First-principles data

MS0 predicts that Hf5 Ir4 Mo1 (P4/mmm, #123) has a volume per atom of 17.1 A^3/atom. r2SCAN meta-GGA gives Al1 Nb1 Ta6 (Pm3̄, #200) a volume per atom of 17.9 A^3/atom. rVV10 gives C1 Te2 (Cmce, #64) (at 4 GPa) a volume per atom of 25.8 A^3/atom. r2SCAN+rVV10 gives K2CaMgAs2 (P-4m2) a volume per atom of 29.4 A^3/atom. r2SCAN+D4 gives As4Se3 (Pnma) a volume per atom of 28.9 A^3/atom. r2SCAN+rVV10 gives Au2 La3 N1 (Cmcm, #63) a volume per atom of 25.7 A^3/atom. LAK gives C1 N3 V4 (Pmm2, #25) a volume per atom of 8.9 A^3/atom. DFT (PBEsol) gives Ga1 Hf6 N1 (R3̄, #148) a volume per atom of 18.4 A^3/atom.